AlGaAs2(112) [zincblende (110)] on top of CuInSe2(110), coincidence cell 2 by r2SCAN+rVV10 (remark: not checked against measurements) → VBO (AlGaAs2 relative to CuInSe2) -0.38 eV, CBO (AlGaAs2 relative to CuInSe2) 0.98 eV
VCoS2 (Pnma, #62) by HSE06 hybrid DFT → calculated band gap in one spin channel 0.93 eV
monoclinic ZrO2 (P21/c), Mg on Zr's site next to Sr on Zr's site by HSE06 hybrid DFT → pair binding energy (Mg_Zr′′ + Sr_Zr′′ -> (Mg_Zr-Sr_Zr)′′′′, positive means attraction) -0.52 eV
amorphous Al32.5Mg5.7Zr2.4O59.3 by r2SCAN+rVV10 (remark: a learned potential made the glass) → harmonic lattice specific heat CV at 500 K 0.960 kJ/(kg K), harmonic lattice specific heat CV at 600 K 1.01 kJ/(kg K)